{"formula": "ordered Mg0.75Zn0.25S", "sg": "P-43m", "xc": "AFQMC on cohesion (with the RPA's size correction)", "cohesive energy by AFQMC [eV per atom]": 3.78, "share of the cohesive energy that comes from correlation [%]": 29}
{"formula": "orthorhombic BaPbO3", "xc": "AFQMC on cohesion (with the RPA's size correction)", "cohesive energy by AFQMC [eV per atom]": 4.70, "share of the cohesive energy that comes from correlation [%]": 49}